MgY on AlGaN2(0001) / DFT (r2SCAN) / interface energy -0.45 J/m²
intermetallic V2MnFe [Fm-3m] / DFT (r2SCAN) (remark: may be wrong, to judge by measurements) / Curie temperature 2610 K / mean field temperature 3270 K / Curie Weiss temperature -5290 K / magnon bandwidth 875 meV
intermetallic TbPdTl [P-62m] / DFT (r2SCAN) / plasma energy 3.6 eV / root mean square Fermi speed 0.35 ×10⁶ m/s / states of both spins at Fermi level 0.86 per eV per atom / electron phonon coupling lambda 0.71 / transport electron phonon coupling 0.62 / phonon energy below which half of the transport coupling lies 9.5 meV
Sn3STe2 [Cm] / optB88-vdW / lowest optical phonon at the zone centre (negative if imaginary) 42.67 cm⁻¹